First-principles data

crystal, space group, method, result
Co8O32OsS7, "Pm, no. 6", r2SCAN+U, volume of the unit cell 548.6 Å³; number of formula units Z 1; volume per atom 11.43 Å³
orthorhombic LaFeO3, Pnma, AM05, volume of the unit cell (Z = 4) 223.8 Å³
Ag2Ca3Co2N2Sr, "Fmmm, no. 69", HSE06 hybrid DFT, volume of the unit cell 756.9 Å³; number of atoms in the cell 40
Al4Co3, "Cm, no. 8", MACE-MPA-0 (machine-learned potential), volume of the unit cell (14 atoms) 180.4 Å³; volume per atom 12.88 Å³
Li4BaCd, P-3m1, r2SCAN meta-GGA, volume of the unit cell (12 atoms) 346.8 Å³
Ba5As2OSe, Cmc21, r2SCAN+rVV10, volume of the unit cell (36 atoms) 1202 Å³; volume per atom 33.39 Å³
GeO8Zr3, "Cmmm, no. 65", MACE-MPA-0 (machine-learned potential), volume of the unit cell (24 atoms) 297.7 Å³
tetragonal As2BaFe2, -, DFT (PBEsol), volume of the unit cell 188.0 Å³; number of formula units Z 2; volume per atom 18.80 Å³
Al2BeCaSi, "I4mm, no. 107", r2SCAN meta-GGA, volume of the unit cell 173.0 Å³; number of atoms in the cell 10
PbS3SeZn2, "Cm, no. 8", PBEsol+D3, volume of the unit cell (Z = 2) 310.6 Å³
Cd4KP3, "Cmcm, no. 63", r2SCAN meta-GGA, volume of the unit cell (32 atoms) 822.1 Å³
TaNb2VO10, Pm, PET-OMAD-S+D3(BJ) (machine-learned potential), volume of the unit cell 158.5 Å³; number of formula units Z 1; volume per atom 11.32 Å³
Y4N3, R-3m, r2SCAN+D4, volume of the unit cell (hexagonal axes) 361.6 Å³; number of atoms in the cell 21
GaSb, Cmc21, r2SCAN+D4, volume of the unit cell (Z = 4) 227.5 Å³
NbS2Se2Sn, "C2/m, no. 12", r2SCAN+D3(BJ), volume of the unit cell 282.0 Å³; number of formula units Z 2
Al3Cu2Pt, "Fmm2, no. 42", r2SCAN meta-GGA, volume of the unit cell 337.1 Å³; number of formula units Z 4; volume per atom 14.05 Å³